zirconium ruthenium germanide (Zr<sub>2</sub>RuGe<sub>2</sub>) in #127
functional: BEEF-vdW
N(E) within ~0.2 eV of E<sub>F</sub>: 0.372 states/eV per atom

bismuth niobium oxide (BiNbO<sub>4</sub>) in #52, (100) slab, top layer 2 O, then NbO<sub>2</sub>, from the bulk band edges
functional: DFT-HSE06
surface electron affinity (EA): 3.19 eV